Calculated properties

crystal, symmetry, functional, result
CaB3O3(OH)5·4H2O, No. 14, vdW-DF2, unit cell volume (Z = 4) 1032 Å³
niobium pentoxide, No. 139, r2SCAN+rVV10, unit cell volume 262.7 Å³; number of atoms in the cell 14; volume per atom 18.76 Å³
WTiO4, No. 119, PBE, unit cell volume 135.1 Å³; number of formula units Z 2
iridarsenite (iridium diarsenide), No. 14, vdW-DF-cx, unit cell volume 210.1 Å³; number of formula units Z 4; volume per atom 17.51 Å³
SiTeS4, No. 1, r2SCAN+rVV10, unit cell volume (Z = 12) 2010 Å³
Cd4SSe2Te, No. 25, Stillinger-Weber (force field), unit cell volume 227.2 Å³; number of atoms in the cell 8
ZrMo3B4, No. 25, PET-OMat-S (machine-learned potential), unit cell volume (8 atoms) 88.88 Å³; volume per atom 11.11 Å³
Pt7Ag4, No. 12, r²SCAN, unit cell volume (Z = 2) 348.8 Å³